formula & symmetry & method & result \\
\hline
BeB$_{2}$C$_{2}$ & Pm, no. 6 & DFT (r2SCAN) & conventional cell volume 39.65 Å³; number of formula units Z 1 \\
V-Rh-Ga compound V$_{5}$RhGa$_{2}$ & P$\bar{4}$m2, no. 115 & DFT (PBEsol) & conventional cell volume 105.0 Å³; number of atoms in the cell 8; volume per atom 13.13 Å³ \\
LaBiIn2O6 & R32 & MACE-MPA-0 (machine-learned potential) & unit-cell volume (hexagonal axes) 431.2 Å³; number of formula units Z 3; volume per atom 14.37 Å³ \\
HfNb$_{2}$CN$_{2}$ & C2/m, no. 12 & PET-OMat-S (machine-learned potential) & conventional cell volume (24 atoms) 275.7 Å³; volume per atom 11.49 Å³ \\
Ti2Fe3Ge & P63/mmc & DFT (r2SCAN) & cell volume V 160.9 Å³; number of atoms in the cell 12 \\
W2NbCuSe6 & P6_3/mcm & r2SCAN+rVV10 & conventional cell volume (20 atoms) 385.4 Å³; volume per atom 19.27 Å³ \\
yttrium cobalt carbide (Y$_{2}$Co$_{17}$C) & C2/m, no. 12 & DFT (r2SCAN) & conventional cell volume (Z = 2) 489.2 Å³; volume per atom 12.23 Å³ \\
barium strontium oxide (BaSr$_{4}$O$_{5}$) & C2/m, no. 12 & DFT (r2SCAN) & unit cell volume 359.6 Å³; number of atoms in the cell 20 \\
Ti-Mo-Cu compound Ti$_{3}$Mo$_{2}$Cu & P4/mmm, no. 123 & EAM (force field) & unit-cell volume (6 atoms) 95.93 Å³ \\
Ca-Au-Ag compound Ca$_{2}$Au$_{2}$Ag$_{3}$ & C2/m, no. 12 & DFT (PBEsol) & cell volume V 295.6 Å³; number of formula units Z 2 \\
fluorite-type cobalt disilicide & - & DFT (LDA) & cell volume V (Z = 4) 147.8 Å³ \\
Ti8Si2C3N & Cm & PET-OMAD-S (machine-learned potential) & volume of the unit cell 343.2 Å³; number of atoms in the cell 28 \\
titanium technetium germanide (Ti$_{2}$Tc$_{5}$Ge$_{2}$) & P3m1, no. 156 & DFT (PBEsol) & unit cell volume (9 atoms) 126.3 Å³ \\
lutetium gold silicide (LuAuSi) & P6$_{3}$mc, no. 186 & AM05 & unit-cell volume (6 atoms) 111.6 Å³ \\
zirconium titanium nitride (ZrTi$_{3}$N$_{3}$) & C2/m, no. 12 & DFT (r2SCAN) & volume of the unit cell (Z = 4) 325.4 Å³ \\
indium monoantimonide & P4/mmm, no. 123 & PET-OMAD-S (machine-learned potential) & cell volume 52.32 Å³; number of formula units Z 1 \\
thallium iodate & Pnma, no. 62 & r2SCAN+rVV10 & volume of the unit cell 357.0 Å³; number of atoms in the cell 20 \\
LiRh & P-6m2 & SevenNet-l3i5 (machine-learned potential) & volume of the unit cell (Z = 1) 27.15 Å³ \\
CuGeAsSe & R3m & r2SCAN+rVV10 & conventional cell volume (hexagonal axes) 257.5 Å³; number of formula units Z 3 \\
Ni-Pt-Cu compound NiPt$_{3}$Cu$_{8}$ & P$\bar{3}$m1, no. 164 & BEEF-vdW & unit-cell volume (Z = 1) 159.1 Å³ \\
LiTcO4 & Fd-3m & DFT (r2SCAN) & unit cell volume (Z = 8) 643.2 Å³ \\
titanium nickel silicide (TiNiSi$_{2}$) & P4/mmm, no. 123 & DFT (PBE) & cell volume (4 atoms) 51.43 Å³ \\
YbHF & P$\bar{6}$2m, no. 189 & DFT (r2SCAN) & conventional cell volume 112.9 Å³; number of atoms in the cell 9 \\
magnesium gallium oxide (Mg$_{5}$Ga$_{6}$O$_{14}$) & Cmc2$_{1}$, no. 36 & DFT (r2SCAN) & volume of the unit cell (100 atoms) 1227 Å³; volume per atom 12.27 Å³ \\